Simulation summary

rhombohedral HfTiNiW3 (R3m) / MS1 / formation energy: -0.05 eV per atom